Computed values

Task: estimate the r²SCAN result for Bi2 Cs2 La1 Li1 (P3m1).
Answer: net moment 0.00 μB/formula unit